LiNi2S4 [Fd-3m] by MACE-MPA-0 (machine-learned potential) => cell volume V 906.6 Å³, number of atoms in the cell 56
CsCuAlF6 [C2] by r²SCAN+rVV10 => unit cell volume (18 atoms) 296.5 Å³, volume per atom 16.47 Å³
face-centered cubic Co by DFT-r2SCAN => unit-cell volume 43.36 Å³, number of atoms in the cell 4
CaIrSn [P4/nmm] by DFT-PBEsol => cell volume V 135.2 Å³, number of formula units Z 2, volume per atom 22.54 Å³
Cu3Si2 [R-3m] by AM05 => cell volume (hexagonal axes) 181.2 Å³, number of atoms in the cell 15, volume per atom 12.08 Å³
ZrSSe [P3m1] by optB88-vdW => volume of the conventional unit cell 73.36 Å³, number of formula units Z 1, volume per atom 24.45 Å³
olivine-type Cd2GeO4 by DFT-PBEsol => unit cell volume (28 atoms) 382.5 Å³, volume per atom 13.66 Å³
WMnNiAl [F-43m] by PET-OMat-S (machine-learned potential) => unit-cell volume 206.4 Å³, number of atoms in the cell 16
In4NSbPAs [Cm] by optB88-vdW => unit-cell volume (16 atoms) 425.3 Å³
HgZn3Se2Te2 [R3m] by DFT-HSE06 => unit cell volume (hexagonal axes) 661.4 Å³, number of formula units Z 3
CoNiSi2 [P4/mmm] by DFT-r2SCAN => unit cell volume 42.31 Å³, number of atoms in the cell 4
La2GaAlO6 [P4/mmm] by PET-OMat-S (machine-learned potential) => cell volume V 115.4 Å³, number of formula units Z 1